First-principles data

1. MnF4 in Pnma: r2SCAN+U+rVV10 calculated minimum direct band gap 1.98 eV
2. calcium carbonate in Pnma, no. 62: HSE06 calculated minimum direct band gap 6.90 eV, calculated fundamental gap including spin–orbit effects 6.90 eV
3. GaZn3O3N in P3m1, no. 156: HSE06 calculated minimum direct band gap 2.36 eV, calculated fundamental gap including spin–orbit effects 2.35 eV, ρ 5.78 g/cm3, energy above the convex hull of competing phases 5 meV atom⁻¹
4. rubidium tetraperoxomolybdate(VI) in P2_1/c, no. 14: HSE06 calculated minimum direct band gap 3.32 eV, calculated fundamental gap including spin–orbit effects 3.26 eV
5. RuAl2 in Fddd: GW (G₀W₀@HSE06) calculated minimum direct band gap 1.67 eV, Z_VBM 0.80, quasiparticle weight at the conduction band minimum 0.75
6. TbNd2Na3Se6 in C2/m, no. 12: r2SCAN+rVV10 (remark: 4f levels left out) calculated minimum direct band gap 2.46 eV
7. Al2Ru3Si3 in P-1, no. 2: HSE06 calculated minimum direct band gap 0.60 eV, calculated fundamental gap including spin–orbit effects 0.60 eV, calculated minimum direct band gap with spin-orbit coupling 0.60 eV
8. Zr2Ni2GaBi in I-42d: HSE06 calculated minimum direct band gap 0.59 eV, calculated fundamental gap including spin–orbit effects 0.58 eV, calculated minimum direct band gap with spin-orbit coupling 0.58 eV
9. KMn2InCl8 in C2/m: HSE06 calculated minimum direct band gap 3.80 eV
10. Cd2Te3O9 in P21/c: HSE06 calculated minimum direct band gap 3.60 eV
11. nickel tantalate in P4_2/mnm, no. 136: GW (G₀W₀@r2SCAN) calculated minimum direct band gap 3.96 eV, calculated fundamental gap including spin–orbit effects 3.89 eV, Z_VBM 0.68, quasiparticle weight at the conduction band minimum 0.75
12. IrRuBa3LiO9 in P6_3mc, no. 186: HSE06 calculated minimum direct band gap 1.66 eV
13. HfSr2Cl8 in C2/m, no. 12: HSE06 calculated minimum direct band gap 5.15 eV, calculated fundamental gap including spin–orbit effects 5.09 eV, calculated minimum direct band gap with spin-orbit coupling 5.12 eV
14. ZnIn2Te2S2 in P1: HSE06 calculated minimum direct band gap 1.79 eV, calculated fundamental gap including spin–orbit effects 1.71 eV, calculated minimum direct band gap with spin-orbit coupling 1.71 eV
15. UTl2Te3 in C2/m, no. 12: HSE06 calculated minimum direct band gap 0.98 eV
16. TiAg2BaF8 in P2/m, no. 10: HSE06 calculated minimum direct band gap 3.81 eV, calculated fundamental gap including spin–orbit effects 3.68 eV